r²SCAN predicts that Ni7Sc3B2 (P63/mmc, hexagonal) has a NN Ni–B separation of 2.01 Å, a closest Ni–Ni contact distance of 2.44 Å, a NN Sc–B separation of 2.82 Å and a NN Sc–Ni separation of 2.83 Å. GGA-PBEsol gives BiCdCaNa (F-43m, cubic) a bulk modulus K of 32 GPa. r²SCAN gives the (21-30) facet of wurtzite beryllium monoxide (P63mc, hexagonal) (terminated by BeO over BeO) a surface energy γ of 1.63 J m⁻². MACE-MPA-0 (machine-learned potential) predicts that Al2Au3PdZr2 (P3m1, trigonal) (remark: without LO-TO splitting) has a highest-frequency Γ mode without LO–TO splitting of 273 cm⁻¹. rMGGAC predicts that Bi2S2Se (R-3m, rhombohedral) has a CBM effective mass of 0.25 mₑ. r²SCAN gives Gd3Ni19B10 (C2/m) a ρλ product along the least favorable axis of 27.3 ×10⁻¹⁶ Ω m² and a transport spin polarization of 1 %. r2SCAN+rVV10 with HSE06 band edges predicts that hydrogen in an interstitial position in chalcopyrite copper gallium ditelluride (I-42d, tetragonal) has a (1+/1-) defect level above the top of the valence band of 0.54 eV and a (1+/1-) defect level below the bottom of the conduction band of 0.85 eV. r2SCAN with spin–orbit coupling gives Pt3MnSr2As4 (P-4m2, tetragonal) an anisotropy constant K of 0.12 MJ/m³ and a spin part of the magnetisation of 0.25 T. r2SCAN+rVV10 predicts that EuCaPBr (R3m, rhombohedral) has a 4p orbital population per Br atom (occupied states) of 5.5 and a Br 4p-band center vs. EF (occupied states) of -5.97 eV. r²SCAN predicts that Sn3In2Ba2 (C2/m, monoclinic) has a modulus of rigidity (G) of 19.7 GPa, a tensile modulus of 50.1 GPa, a Poisson's ratio of 0.27, a mass density of 6.28 g cm⁻³, a bulk modulus of 35.9 GPa and an A^U of 0.62. r²SCAN gives Pt9RhV2 (P4/mmm, tetragonal) a plasma frequency of 4.14 eV, a root-mean-square Fermi velocity of 3.03 ×10⁵ m/s, a resistivity–mean free path product (ρλ) of 9.81 ×10⁻¹⁶ Ω m², a smallest principal plasma frequency of 3.11 eV, a ħω_p (max) of 4.57 eV and a product of bulk resistivity and mean free path (ρ0λ) along the optimal axis of 8.22 ×10⁻¹⁶ Ω m². r2SCAN+U predicts that olivine lithium cobalt arsenate has a hole mass along the b-axis of 2.0 mₑ, a c-axis hole effective mass of 3.8 mₑ and an a-axis hole mass mh,a of 14 mₑ. EAM (force field) predicts that the (1 1 0) facet of Cu5Au4Ni (P4/mmm, tetragonal) (8.2 Å thick film) has a surface energy γ of 1.37 J m⁻². r2SCAN+rVV10 shifted to the HSE06 gap gives C22H34Al2N2 (P-1) a refractive index extrapolated to infinite wavelength of 1.71, an electronic part of the relative permittivity (εel) of 2.93, a n(589 nm) of 1.76, a double refraction at long wavelengths of 0.312, a Δn(589 nm) of 0.370 and an Abbe value of 19. r²SCAN gives Ru2UGd (P4/mmm, tetragonal) a 5f orbital population per U atom (occupied states) of 2.9, a U 5f-band center vs. EF (occupied states) of -1.31 eV, a 4d orbital population per Ru atom (occupied states) of 7.2 and a Ru 4d-band center vs. EF (occupied states) of -2.48 eV. HSE06 gives MnCN2 (manganese(II) carbodiimide) (R-3m, rhombohedral) an electronic part of the relative permittivity (εel) of 4.39, a refractive index of 2.10, a refractive index anisotropy (Δn) of 0.740, a sub-bandgap reflectance of 0.125 and an αe of 5.77 Å³ per formula unit. HSE06 gives AlGa2ZnCa (I-4m2, tetragonal) a DOS within ~0.2 eV of EF of 0.174 states/eV per atom, a modulus of rigidity (Hill average) of 52.38 GPa, an E_VRH of 123.2 GPa, an elastic modulus C11 of 127.7 GPa, an elastic modulus C12 of 25.89 GPa and an elastic modulus C13 of 26.75 GPa. r²SCAN predicts that Pt14VTa (P4/mmm, tetragonal) has a volume per atom of 15.2 Å³/atom. r2SCAN+rVV10 gives an Ir (001) coating on Al2O3 (01−12) (corundum type) (remark: this method failed a lab check: a work of adhesion's change between two substrates) a work of separation of 1.91 J m⁻², a work of adhesion Wad (at most 2γ_metal) of 1.91 J m⁻² and a contact angle θ of 118 °. r2SCAN with spin–orbit coupling gives Na2CuP (Cmcm) (remark: The undoped crystal's own electrons and holes change the coefficient by 10 μV/K or more up to 10¹⁹ per cm³ at 900 K, and the second set's often at heavier doping and lower temperature too. Those values hang on the gap, and on giving electrons and holes the same relaxation time. r2SCAN usually makes a gap too narrow. HSE06 gives these bands a gap of 1.31 eV) an intrinsic S at T = 600 K (DOS scattering model) of -670 μV/K and an intrinsic S at T = 900 K (DOS scattering model) of -462 μV/K. HSE06 predicts that interstitial magnesium in HgMg3O4 (Cmmm, orthorhombic) (remark: further charges may be stable) has a (2+/1+) defect level above the top of the valence band of 2.11 eV, a (2+/1+) defect level below the bottom of the conduction band of 0.04 eV, a (1+/0) defect level above the top of the valence band of 2.15 eV and a (1+/0) defect level below the bottom of the conduction band of 0.00 eV. HSE06 gives NaMoH2F8 (Cccm) a calculated smallest valence-to-conduction band separation at the same k-point of 2.31 eV. r²SCAN predicts that Fe2PtO (C2) has an elastic modulus c44 of 43.6 GPa, an elastic modulus c55 of 62.3 GPa, an elastic modulus c66 of 39.1 GPa, an elastic modulus c15 of -0.5 GPa, an elastic modulus c25 of 3.3 GPa and an elastic modulus c35 of -11.0 GPa. r2SCAN+rVV10 with HSE06 band edges predicts that Te on Ge's site in alpha-GeTe (R3m) (in the growth that favours it most) (remark: further charges may be stable) has a formation energy at the VBM for charge state +2 of 0.70 eV, a formation energy at the VBM for charge state +1 of 0.91 eV and a formation energy at the VBM for charge state 0 of 1.12 eV. r²SCAN gives the (0 0 1) facet of Al3Ho2Si2 (C2/m, monoclinic) a surface energy γ of 1.30 J m⁻². r²SCAN gives Al4Pd5Zr (P4/mmm, tetragonal) a partial DOS of Zr 4d states at EF per eV and Zr atom of 1.44, a partial DOS of Pd 4d states at EF per eV and Pd atom of 0.22 and a partial DOS of Al 3p states at EF per eV and Al atom of 0.27. r²SCAN predicts that ZnAuMn (P-62m, hexagonal) has a real part ε1 of the complex permittivity for 633 nm light of -14 and an imaginary part of the dielectric constant at a wavelength of 633 nm of 18. r2SCAN+U predicts that ZnNiFe4O8 (R3m) has a CBM effective mass of 1.50 mₑ. LDA predicts that AlKSeTe (I212121, orthorhombic) (+2.4% [010] uniaxial strain) has a strain energy per atom of 2.320 meV atom⁻¹ and a uniaxial stress (tension positive) of 1.019 GPa. r2SCAN+rVV10 gives C6H13N3O11P2Zn2 (P-1, triclinic) an electron effective mass along a direction 10° from [10−1] of 33 mₑ and an electron effective mass at 6° from the normal to the ac plane of 45 mₑ. r²SCAN predicts that carbon at the nitrogen position adjacent to carbon at the nitrogen position in h-boron nitride (P63/mmc, hexagonal) has an Eb (C_N⁰ + C_N¹⁺ ⇌ (C_N-C_N)¹⁺, energy cost of separating the pair) of 0.07 eV, an Eb (C_N⁰ + C_N⁰ ⇌ (C_N-C_N)⁰, energy cost of separating the pair) of -0.16 eV, an Eb (C_N¹⁻ + C_N⁰ ⇌ (C_N-C_N)¹⁻, energy cost of separating the pair) of 0.18 eV and an Eb (C_N¹⁻ + C_N¹⁻ ⇌ (C_N-C_N)²⁻, energy cost of separating the pair) of -1.21 eV. r2SCAN and r2SCAN+rVV10 gives AlCa3Sb3 (Pnma, orthorhombic) an electronic part of the relative permittivity (εel) of 10.3, a vibrational part of the static dielectric constant of 6.82, a refractive index of 3.20, a refractive index anisotropy (Δn) of 0.111, a sub-bandgap reflectance of 0.275 and an αe of 37.0 Å³ per formula unit.